DFT results

## VFeBeGa (F-43m)
r2SCAN results
vanadium 3d density of states at the Fermi energy per eV per vanadium atom: 0.18
iron 3d density of states at the Fermi energy per eV per iron atom: 0.14
gallium 4s density of states at the Fermi energy per eV per gallium atom: 0.00
gallium 4p density of states at the Fermi energy per eV per gallium atom: 0.020

## trigonal Ti$_2$O(10-10)/tetragonal SnO$_2$(101)
r²SCAN+rVV10 results
shortest nearest-neighbour distance across the interface: 1.96 Å
interface dipole (ID): -1.59 eV